DFT results

compound	symmetry	functional	remark	result
RbCuS	Cmcm, #63	MS-PBEl	-	conventional cell volume 428.8 Å³; number of formula units Z 4
zircon-type ScPO4	I41/amd	MACE-MPA-0 (machine-learned potential)	-	conventional cell volume 262.2 Å³; number of atoms in the cell 24
W8SiGe3	P422, #89	r2SCAN meta-GGA	-	conventional cell volume 180.5 Å³; number of atoms in the cell 12
zinc-blende cobalt(II) oxide	F-43m, #216	r2SCAN+U	-	conventional cell volume 94.88 Å³; number of formula units Z 4
AgAuN4Te2	P-1	rVV10	-	conventional cell volume 210.7 Å³; number of formula units Z 1; volume per atom 26.34 Å³
RbLi2CuSe2	I4mm	SCAN+rVV10	-	conventional cell volume 289.7 Å³; number of atoms in the cell 12
In5AlSb4As2	P3m1, #156	r2SCAN+D3(BJ)	-	conventional cell volume 377.6 Å³; number of atoms in the cell 12
CdAgCl3	P-31m	HSE12s	doubtful: it relaxed to a cell whose proportions differ from the given one's by over 8%	conventional cell volume (10 atoms) 274.3 Å³
Ta3Tc	Fm-3m, #225	r2SCAN+rVV10	-	conventional cell volume (16 atoms) 266.9 Å³
C14 TiCr2	-	revTPSS	-	conventional cell volume (12 atoms) 157.3 Å³
InGa2P3	Cc, #9	GFN1-xTB (tight binding)	-	conventional cell volume (Z = 4) 561.4 Å³; volume per atom 23.39 Å³
Mg2RhAs	F-43m	DFT (PBEsol)	-	conventional cell volume 254.9 Å³; number of formula units Z 4
LiMgHgBi	F-43m, #216	HSE06 hybrid DFT	-	conventional cell volume 365.9 Å³; number of formula units Z 4
GaTa3N4	Pm-3m, #221	r2SCAN meta-GGA	-	conventional cell volume (Z = 1) 85.12 Å³; volume per atom 10.64 Å³
LiBaAgGeS4	I-4, #82	r2SCAN meta-GGA	-	conventional cell volume (Z = 2) 369.6 Å³
chromium(II) chloride (CrCl2)	Pnn2, #34	SevenNet-0 (machine-learned potential)	-	conventional cell volume (Z = 2) 148.9 Å³
V2MoRh	P4/mmm, #123	r2SCAN+SOC	-	conventional cell volume (Z = 1) 55.44 Å³
RbScTe2	R-3m, #166	r2SCAN+rVV10	-	conventional cell volume (hexagonal axes) 403.3 Å³; number of formula units Z 3; volume per atom 33.61 Å³
zirconium(IV) nitride (Zr3N4)	I-43d, #220	DFT (PBEsol)	-	conventional cell volume 436.1 Å³; number of atoms in the cell 28; volume per atom 15.57 Å³
Zr2Ga	P63/mmc	DFT (PBEsol)	-	conventional cell volume (Z = 2) 116.0 Å³
CsRb3F8	Immm	HISS+SOC	-	conventional cell volume 469.9 Å³; number of formula units Z 2; volume per atom 19.58 Å³
CaCu4Pt	P-6m2, #187	DFT (PBEsol)	-	conventional cell volume 90.82 Å³; number of atoms in the cell 6
FeB-type hafnium monosilicide	-	DFT (PBEsol)	-	conventional cell volume (Z = 4) 134.2 Å³; volume per atom 16.78 Å³
cadmium aluminate (CdAl2O4)	P2_1/m, #11	HSE06 hybrid DFT	-	conventional cell volume 142.9 Å³; number of atoms in the cell 14